First-principles data

G0W0 with the Bethe-Salpeter equation (from r2SCAN) predicts that BaSbF₅ (space group #57) has a lowest zero-momentum exciton energy EX (G0W0/BSE) of 7.00 eV and a calculated exciton binding energy included in the optical gap of 1.21 eV. G0W0 with the Bethe-Salpeter equation (from r2SCAN) gives cubic CaTiO3 (space group Pm-3m) a lowest zero-momentum exciton energy EX (G0W0/BSE) of 4.05 eV and a calculated exciton binding energy included in the optical gap of 0.20 eV. G0W0 with the Wannier-Mott model (from r2SCAN) gives MgZn₂Te₃ (space group #9) a lowest zero-momentum exciton energy EX (G0W0/BSE) of 2.86 eV.